Calculated properties

MACE-MPA-0 (machine-learned potential) gives Ni4CuAl5 [P4/mmm] a cell volume V of 121.8 Å³, a number of formula units Z of 1 and a volume per atom of 12.18 Å³.